Computed values

crystal; symmetry; system; theory; remark; zero phonon line (hole capture at charge 0) [eV]; relaxation energy (hole capture at charge 0) [eV]; mean phonon energy (hole capture at charge 0) [meV]; classical barrier to nonradiative capture (hole capture at charge 0) [eV]; emission peak if radiative (hole capture at charge 0) [eV]; emission width at 300 K (hole capture at charge 0) [eV]
ZnTi(BO3)2; P21/c; Pr on Zn's site; r²SCAN with HSE06 band edges; further charges may be stable; 3.46; 0.82; 101; 2.15; 2.65; 0.69